DFT results

CaCN2 in R-3m, Li on Ca's site; r2SCAN with HSE06 band edges (remark: further charges may be stable); ZPL of the conduction-band-to-defect transition (initial charge state 0): 3.87 eV; Franck–Condon shift for electron capture at charge 0: 0.72 eV; ⟨ħω⟩ (e⁻ capture, initial q = 0): 65 meV; lower bound on the Huang–Rhys factor S for electron capture in charge state 0: 11.1; classical activation energy for non-radiative electron capture by a centre of charge 0: 3.45 eV; PL peak position for radiative electron capture by the 0 charge state: 3.15 eV
HP2-SiS2, silicon vacancy (V_Si), site 4e at 0.06 0.14 0.34; r2SCAN with HSE06 band edges; ZPL (h⁺ capture at q = -2): 2.63 eV; dFC (hole capture, initial charge state -2): 0.46 eV; average vibrational quantum for hole capture by a center of charge -2: 41 meV; classical energy barrier for hole capture by multiphonon emission at charge -2: 2.60 eV; luminescence band maximum for radiative capture of a hole by the defect with charge -2: 2.18 eV; emission bandwidth at room temperature for hole capture by a center of charge -2: 0.40 eV
AlVO4 in I-4, No. 82, oxygen vacancy (Vac_O); r2SCAN with HSE06 band edges (remark: further charges may be stable); ZPL (h⁺ capture at q = 0): 2.81 eV; dFC (hole capture, initial charge state 0): 1.67 eV; average vibrational quantum for hole capture by a center of charge 0: 55 meV; classical energy barrier for hole capture by multiphonon emission at charge 0: 0.20 eV; luminescence band maximum for radiative capture of a hole by the defect with charge 0: 1.15 eV; emission bandwidth at room temperature for hole capture by a center of charge 0: 0.81 eV
Ca9CdO10 in C2/m, interstitial Cd; r2SCAN with HSE06 band edges (remark: further charges may be stable); ZPL (h⁺ capture at q = +1): 4.19 eV
CsNaTe in P4/nmm, No. 129, sodium-on-cesium antisite (Na_Cs); r2SCAN+rVV10 with HSE06 band edges; ZPL of the conduction-band-to-defect transition (initial charge state +1): 2.69 eV; Franck–Condon shift for electron capture at charge +1: 0.52 eV; ⟨ħω⟩ (e⁻ capture, initial q = +1): 13 meV; lower bound on the Huang–Rhys factor S for electron capture in charge state +1: 38.5; classical activation energy for non-radiative electron capture by a centre of charge +1: 2.29 eV; PL peak position for radiative electron capture by the +1 charge state: 2.17 eV
Hf3O3N2 in Cm, No. 8, interstitial nitrogen (N_i); r2SCAN with HSE06 band edges; ZPL of the conduction-band-to-defect transition (initial charge state 0): 2.60 eV; Franck–Condon shift for electron capture at charge 0: 1.08 eV; ⟨ħω⟩ (e⁻ capture, initial q = 0): 76 meV; lower bound on the Huang–Rhys factor S for electron capture in charge state 0: 14.2; classical activation energy for non-radiative electron capture by a centre of charge 0: 0.54 eV; PL peak position for radiative electron capture by the 0 charge state: 1.53 eV
Ca3AsCl3 in Pm-3m, No. 221, interstitial arsenic (As_i); r2SCAN+rVV10 with HSE06 band edges; ZPL (h⁺ capture at q = -2): 1.88 eV; dFC (hole capture, initial charge state -2): 1.54 eV
ScVO2(SeO3)2 in P21/c, No. 14, scandium-on-vanadium antisite (Sc_V); r2SCAN with HSE06 band edges (remark: further charges may be stable); ZPL (h⁺ capture at q = -2): 2.21 eV; dFC (hole capture, initial charge state -2): 0.95 eV; average vibrational quantum for hole capture by a center of charge -2: 45 meV; lower bound on the electron–phonon coupling strength (Huang–Rhys S) for hole capture at defect charge -2: 21.0; classical energy barrier for hole capture by multiphonon emission at charge -2: 0.42 eV; luminescence band maximum for radiative capture of a hole by the defect with charge -2: 1.27 eV
HfAs8O18 in C2/c, No. 15, oxygen vacancy (V_O), site 8f at 0.05 0.46 0.15; r2SCAN with HSE06 band edges (remark: further charges may be stable; From another starting structure this defect rearranged the whole cell, so a lower form exists, its energies are upper limits, and its levels may be wrong); ZPL of the conduction-band-to-defect transition (initial charge state +2): 3.75 eV; Franck–Condon shift for electron capture at charge +2: 2.19 eV; PL peak position for radiative electron capture by the +2 charge state: 1.56 eV; photoluminescence linewidth at room temperature for recombination of a conduction-band electron with the defect in charge state +2: 0.88 eV
ilmenite-type ZnTiO3, niobium-on-titanium substitution (Nb_Ti); DD-RSH-CAM; ZPL (h⁺ capture at q = 0): 4.41 eV; dFC (hole capture, initial charge state 0): 1.16 eV; average vibrational quantum for hole capture by a center of charge 0: 76 meV; lower bound on the electron–phonon coupling strength (Huang–Rhys S) for hole capture at defect charge 0: 15.4; classical energy barrier for hole capture by multiphonon emission at charge 0: 2.26 eV; luminescence band maximum for radiative capture of a hole by the defect with charge 0: 3.24 eV
Sr3GeO5 in P4/ncc, No. 130, oxygen vacancy (V_O), site 4c at 0.25 0.25 0.21; r2SCAN with HSE06 band edges (remark: further charges may be stable); ZPL (h⁺ capture at q = +1): 2.91 eV; dFC (hole capture, initial charge state +1): 1.09 eV; average vibrational quantum for hole capture by a center of charge +1: 40 meV; lower bound on the electron–phonon coupling strength (Huang–Rhys S) for hole capture at defect charge +1: 27.1; classical energy barrier for hole capture by multiphonon emission at charge +1: 0.75 eV; luminescence band maximum for radiative capture of a hole by the defect with charge +1: 1.81 eV
cubic Mg3As2 in Ia-3, No. 206, oxygen-on-arsenic substitution (O_As), site 24d at 0.27 0 0.25; r2SCAN with HSE06 band edges; ZPL (h⁺ capture at q = 0): 1.59 eV; dFC (hole capture, initial charge state 0): 0.61 eV; average vibrational quantum for hole capture by a center of charge 0: 31 meV; lower bound on the electron–phonon coupling strength (Huang–Rhys S) for hole capture at defect charge 0: 19.6; classical energy barrier for hole capture by multiphonon emission at charge 0: 0.38 eV; luminescence band maximum for radiative capture of a hole by the defect with charge 0: 0.97 eV
monoclinic HfO2 in P21/c, P on O's site, site 4e at 0.43 0.17 0.66; r2SCAN with HSE06 band edges (remark: further charges may be stable); ZPL (h⁺ capture at q = -1): 3.23 eV; average vibrational quantum for hole capture by a center of charge -1: 55 meV; luminescence band maximum for radiative capture of a hole by the defect with charge -1: 2.24 eV
BiZn2VO6 in P-1, No. 2, interstitial hydrogen (H_i); r2SCAN with HSE06 band edges; ZPL (h⁺ capture at q = 0): 3.09 eV; dFC (hole capture, initial charge state 0): 0.78 eV; average vibrational quantum for hole capture by a center of charge 0: 77 meV; lower bound on the electron–phonon coupling strength (Huang–Rhys S) for hole capture at defect charge 0: 10.2; classical energy barrier for hole capture by multiphonon emission at charge 0: 1.70 eV; luminescence band maximum for radiative capture of a hole by the defect with charge 0: 2.31 eV
Pb3ZrTi2O9 in Cm, No. 8, niobium-on-zirconium substitution (Nb_Zr); r2SCAN with HSE06 band edges; ZPL (h⁺ capture at q = 0): 2.76 eV; dFC (hole capture, initial charge state 0): 0.37 eV; average vibrational quantum for hole capture by a center of charge 0: 71 meV; lower bound on the electron–phonon coupling strength (Huang–Rhys S) for hole capture at defect charge 0: 5.2; classical energy barrier for hole capture by multiphonon emission at charge 0: 3.88 eV; luminescence band maximum for radiative capture of a hole by the defect with charge 0: 2.39 eV
Mg3WN4 in Pmn21, No. 31, magnesium-on-tungsten antisite (Mg_W); r2SCAN with HSE06 band edges; ZPL (h⁺ capture at q = -2): 2.46 eV; dFC (hole capture, initial charge state -2): 0.52 eV; average vibrational quantum for hole capture by a center of charge -2: 51 meV; lower bound on the electron–phonon coupling strength (Huang–Rhys S) for hole capture at defect charge -2: 10.2; classical energy barrier for hole capture by multiphonon emission at charge -2: 1.81 eV; luminescence band maximum for radiative capture of a hole by the defect with charge -2: 1.94 eV